Calculated properties

We ran r2SCAN meta-GGA on Zn2PtO4 (Imma) and found that its energy above the ground-state hull is 13 meV atom⁻¹, its cohesive energy per atom is 4.07 eV atom⁻¹, its density is 8.28 g/cc and its formation energy with SOC is -1.233 eV atom⁻¹.